{"compound": "Hg3Au2Sc3", "space_group": "P-62m", "method": "r²SCAN", "optical dielectric constant (real part, 633 nm)": -3.4, "imaginary part of the dielectric constant at a wavelength of 633 nm": 15}
{"compound": "Al8Sc3La", "space_group": "P3m1", "method": "r²SCAN", "optical dielectric constant (real part, 633 nm)": -1.7, "imaginary part of the dielectric constant at a wavelength of 633 nm": 29}
{"compound": "Zn5AuPt2", "space_group": "I4/mmm", "method": "r²SCAN", "optical dielectric constant (real part, 633 nm)": -17, "imaginary part of the dielectric constant at a wavelength of 633 nm": 9.4}
{"compound": "Pd4Ca2GeSb3", "space_group": "P-4m2", "method": "r²SCAN", "optical dielectric constant (real part, 633 nm)": -8.1, "imaginary part of the dielectric constant at a wavelength of 633 nm": 8.6}
{"compound": "Zn3Cu2", "space_group": "P-3m1", "method": "r²SCAN", "optical dielectric constant (real part, 633 nm)": -18, "imaginary part of the dielectric constant at a wavelength of 633 nm": 10}
{"compound": "PbEu", "space_group": "P4/mmm", "method": "r²SCAN", "optical dielectric constant (real part, 633 nm)": -3.6, "imaginary part of the dielectric constant at a wavelength of 633 nm": 16}
{"compound": "Al4Ga4Y3", "space_group": "Immm", "method": "r²SCAN", "optical dielectric constant (real part, 633 nm)": 3.1, "imaginary part of the dielectric constant at a wavelength of 633 nm": 26}
{"compound": "Co2NiSe6", "space_group": "C2/m", "method": "r²SCAN+rVV10", "optical dielectric constant (real part, 633 nm)": 2.1, "imaginary part of the dielectric constant at a wavelength of 633 nm": 17}